Simulation summary

Q: What does LDA give for MoWB [P4/mbm]?
A: The unit cell volume (12 atoms) is 142.2 Å³ and the volume per atom is 11.85 Å³.

Q: What does r²SCAN give for Re3Be4B4 [I4/mmm]?
A: The unit cell volume is 190.7 Å³, the number of formula units Z is 2 and the volume per atom is 8.670 Å³.

Q: What does AM05 give for ordered In₀.₅Al₀.₅P [R3̄m, #166]?
A: The unit cell volume (hexagonal axes) is 216.6 Å³, the number of atoms in the cell is 12 and the volume per atom is 18.05 Å³.

Q: What does r²SCAN give for Sc2LiAgSe4 [Ima2]?
A: The unit cell volume is 688.9 Å³ and the number of formula units Z is 4.

Q: What does r²SCAN give for KNaPtAs₂ [Cmcm, #63]?
A: The unit cell volume is 491.8 Å³ and the number of atoms in the cell is 20.

Q: What does PBE give for zinc telluride (ZnTe) [P6₃mc, #186]?
A: The unit cell volume (Z = 4) is 236.4 Å³.

Task: estimate the SevenNet-0 (machine-learned potential) result for ordered ScGa₀.₅Al₀.₅O₃ [R3, #146].
Answer: unit cell volume (hexagonal axes, 30 atoms) 316.2 Å³

Task: estimate the LDA result for SrTiO₂Se [Pmm2, #25].
Answer: unit cell volume (5 atoms) 83.38 Å³

Q: What does vdW-DF-cx give for Zn₂Al₂Ge [I4/mmm, #139]?
A: The unit cell volume (Z = 2) is 160.0 Å³ and the volume per atom is 16.00 Å³.

Task: estimate the PBEsol result for TiSi₅C₆ [P3m1, #156].
Answer: unit cell volume (Z = 1) 128.9 Å³

Task: estimate the PBE+U result for Li₆Mn₅O₁₀ [P1, #1].
Answer: unit cell volume (Z = 1) 217.1 Å³

Task: estimate the r²SCAN result for InScB₂N₄ [P3m1, #156].
Answer: unit cell volume 82.45 Å³, number of formula units Z 1 and volume per atom 10.31 Å³

Task: estimate the rev-vdW-DF2 result for ZrSiC₂ [R3m, #160].
Answer: unit cell volume (hexagonal axes) 168.6 Å³, number of formula units Z 3 and volume per atom 14.05 Å³

Q: What does PET-OMat-S (machine-learned potential) give for LaCd5 [P6/mmm]?
A: The unit cell volume is 149.7 Å³ and the number of formula units Z is 1.

Task: estimate the r²SCAN result for orthorhombic neodymium orthoferrite.
Answer: unit cell volume (20 atoms) 237.0 Å³ and volume per atom 11.85 Å³

Task: estimate the r²SCAN result for LiCaAu [Pnma].
Answer: unit cell volume 266.5 Å³ and number of formula units Z 4

Task: estimate the r²SCAN result for Mg₁₅In [P6̄m2, #187].
Answer: unit cell volume 360.2 Å³ and number of formula units Z 1

Task: estimate the revTPSS result for Pt₃Pd₂Cu [P3̄m1, #164].
Answer: unit cell volume 85.89 Å³, number of atoms in the cell 6 and volume per atom 14.32 Å³

Task: estimate the r²SCAN result for Li₂Al₂SeS₃ [C2, #5].
Answer: unit cell volume 329.6 Å³ and number of formula units Z 2

Q: What does r²SCAN give for magnesium zirconate (MgZrO₃) [P4mm, #99]?
A: The unit cell volume (5 atoms) is 70.67 Å³ and the volume per atom is 14.13 Å³.

Q: What does rMS-RPBEl give for Ti₂ZnSn [P4/mmm, #123]?
A: The unit cell volume is 69.50 Å³ and the number of formula units Z is 1.

Task: estimate the vdW-DF-cx result for LiHfIrPb [F4̄3m, #216].
Answer: unit cell volume 276.8 Å³, number of atoms in the cell 16 and volume per atom 17.30 Å³

Q: What does HSE06 give for GeB4O7 [Pmn21]?
A: The unit cell volume (Z = 2) is 202.3 Å³ and the volume per atom is 8.430 Å³.

Task: estimate the r2SCAN+U result for Li₅Mn₄O₁₀ [P1, #1].
Answer: unit cell volume 167.4 Å³, number of formula units Z 1 and volume per atom 8.810 Å³